Calculated properties

At the r²SCAN level, clinopyroxene NaInGe2O6 (at 600 K) shows a lattice contribution to the thermal conductivity parallel to a of 1.6 W m-1 K-1, a lattice thermal conductivity along the b axis of 1.7 W m-1 K-1 and a lattice thermal conductivity κl in the c direction of 2.5 W m-1 K-1.